DFT results

With vdW-DF-cx, we obtain for luberoite (Pt₅Se₄) a conventional cell volume (Z = 2) of 334.8 Å³. Calculations on HfZr4C4 (P63/mmc) with r²SCAN yield a volume of the conventional unit cell (Z = 2) of 260.8 Å³.